DFT results

[r²SCAN+rVV10] a-GeTe (atomic ratio Ge:Te = 10:90) (remark: a learned potential made the glass): density = 5.58 g/cm³
[r²SCAN] Cu₄Au₅ (I4/mmm): density = 15.26 g/cm³, energy above competing phases = 21 meV/atom, cohesive energy = 3.66 eV/atom, states at Fermi level = 0.28 per eV per atom
[r²SCAN+rVV10] ordered BiSb₁.₅P₁.₅ (C2/c): density = 6.40 g/cm³, energy above competing phases = 34 meV/atom, cohesive energy = 2.99 eV/atom, states at Fermi level = 0.05 per eV per atom
[r²SCAN] Mg₄LaY (F4̄3m), -1.5% biaxial strain in the (110) plane: density = 3.381 g/cm³, mean distance to the nearest neighbour = 3.197 Å, shortest distance from Mg to its first shell of neighbours = 3.017 Å, longest distance from Mg to its first shell of neighbours = 3.102 Å, strain normal to the (110) plane = 0.994 %
[r²SCAN] Pd2SeS (P-4m2): density = 6.62 g/cm³, energy above competing phases = 35 meV/atom, cohesive energy = 3.82 eV/atom, states at Fermi level = 0.15 per eV per atom
[r²SCAN] L12 triiron aluminide: density = 6.68 g/cm³, energy above competing phases = 12 meV/atom, cohesive energy = 4.57 eV/atom, states at Fermi level = 0.38 per eV per atom [lab value: Fe3Al (Fm-3m): density 6.72 g/cm³]
[r²SCAN] ErMnNi₄ (F4̄3m): density = 9.46 g/cm³, energy above competing phases = 8 meV/atom, states at Fermi level = 0.81 per eV per atom
[r²SCAN] Ga₅Si (R3̄m): density = 4.91 g/cm³, energy above competing phases = 31 meV/atom, cohesive energy = 3.11 eV/atom, states at Fermi level = 0.34 per eV per atom
[r²SCAN+rVV10] a-InGaWOx (In:Ga:W = 50:31:19) (remark: a learned potential made the glass): density = 6.41 g/cm³
[r²SCAN] FeAl₂ (P4/mmm): density = 3.93 g/cm³, cohesive energy = 4.17 eV/atom, states at Fermi level = 0.042 per eV per atom
[r²SCAN] NiTa₈C₄S₈ (R3̄m): density = 9.35 g/cm³, energy above competing phases = 18 meV/atom, cohesive energy = 6.84 eV/atom, states at Fermi level = 0.21 per eV per atom
[r²SCAN] WSi (P2₁3): density = 12.26 g/cm³, energy above competing phases = 78 meV/atom, cohesive energy = 6.48 eV/atom, states at Fermi level = 0.52 per eV per atom
[r²SCAN] orthorhombic perovskite lanthanum chromite: density = 6.76 g/cm³, energy above competing phases = -128 meV/atom, cohesive energy = 6.37 eV/atom [lab value: density 6.65 g/cm³ (theoretical full density)]
[r²SCAN] ordered Cd₀.₅Hg₀.₂₅Zn₀.₂₅Te (Pm): density = 6.193 g/cm³, mean distance to the nearest neighbour = 2.749 Å, lattice constant a = 7.482 Å, lattice constant b = 4.545 Å, lattice constant c = 7.893 Å, β of the conventional cell = 90.03 °
[r²SCAN+rVV10] a-Ge–Sb–Te–Se (18 at.% Ge, 34 at.% Sb, 23 at.% Te and 25 at.% Se) (remark: a learned potential made the glass): density = 5.531 g/cm³, Young's modulus = 26.011 GPa, mean coordination = 2.847, mean bond length = 2.717 Å, formation energy = -0.037 eV/atom
[r²SCAN] Zr₃Re₅Co (R3̄): density = 13.84 g/cm³, energy above competing phases = 10 meV/atom, cohesive energy = 6.99 eV/atom, states at Fermi level = 0.77 per eV per atom